Calculated properties

Nb3HfC2N2 (space group Cm) by DFT-PBEsol → cell volume 175.3 Å³, number of formula units Z 2